Formula & Symmetry & Case & Method & Remark & Result \\
\hline
Nb4PbSrO12 & #10 & - & r2SCAN & doubtful & directionally averaged hole effective mass (harmonic mean) 2.168 m_0 \\
CdCu2SiS2Te2 & #5 & - & r2SCAN & - & directionally averaged hole effective mass (harmonic mean) 0.299 m_0; largest normal-mode wavenumber at the simulation cell's Brillouin-zone center 463.8 cm^-1 \\
SrHOBr & #186 & - & vdW-DF2 & - & directionally averaged hole effective mass (harmonic mean) 1.397 m_0; Hill shear modulus 12.90 GPa; modulus of elasticity (Hill average) 34.47 GPa; single-crystal elastic constant C11 59.36 GPa; single-crystal elastic constant C12 30.49 GPa \\
Bi2BaO6 & #162 & - & r2SCAN & doubtful & directionally averaged hole effective mass (harmonic mean) 2.362 m_0 \\
Mg4CsP2As & #123 & - & LDA (VWN) & - & directionally averaged hole effective mass (harmonic mean) 1.161 m_0 \\
HgCl2 & Cmc21 & on the lattice of HgBr2 & rev-vdW-DF2 & doubtful & directionally averaged hole effective mass (harmonic mean) 1.635 m_0 \\
AlAgTe2 & #84 & - & PBEsol+D3(BJ) & - & directionally averaged hole effective mass (harmonic mean) 0.374 m_0 \\
Mg3Cd2S2Te3 & #160 & - & r2SCAN & - & directionally averaged hole effective mass (harmonic mean) 0.389 m_0 \\